Simulation summary

With r2SCAN, we obtain for Ba6SnO8 (space group Fm-3m) a unit cell volume (Z = 4) of 1252 Å³.

With r²SCAN+rVV10, we obtain for C17H12F12N12 (space group I-4) a unit-cell volume of 1081 Å³, a number of atoms in the cell of 106 and a volume per atom of 10.20 Å³.

Calculations on MoSiAs (space group P4/nmm) with PBEsol yield a unit cell volume (6 atoms) of 90.57 Å³.

Calculations on Ca4SiI3Br (space group P-43m) with PET-OMAD-S (machine-learned potential) yield a cell volume V of 354.4 Å³ and a number of atoms in the cell of 9.

With r2SCAN, we obtain for Ga3P2N (space group P3m1) a unit-cell volume (Z = 1) of 103.2 Å³.

Calculations on Ag4Sn2Se3STe2 (space group P1) with r2SCAN yield a conventional cell volume of 349.3 Å³ and a number of atoms in the cell of 12.

With HSE06, we obtain for CdHgZn3S5 (space group R3m) a unit cell volume (hexagonal axes) of 665.2 Å³ and a number of formula units Z of 3.

With r2SCAN, we obtain for Sc4ZrAu (space group P4/mmm) a unit-cell volume of 138.2 Å³, a number of formula units Z of 1 and a volume per atom of 23.03 Å³.

Calculations on BaLa2ThO6 (space group P21/m) with r2SCAN yield a cell volume (Z = 2) of 330.4 Å³.

With PBE, we obtain for Fe3Co3Ga2 (space group R-3m) (remark: not the ground state; doubtful) a volume of the conventional unit cell (hexagonal axes) of 287.8 Å³ and a number of formula units Z of 3.

With r2SCAN, we obtain for TiW2CN2 (space group P3m1) a cell volume (6 atoms) of 60.99 Å³ and a volume per atom of 10.16 Å³.

With r2SCAN, we obtain for V4W3Mo4 (space group C2/m) a unit cell volume of 326.0 Å³ and a number of formula units Z of 2.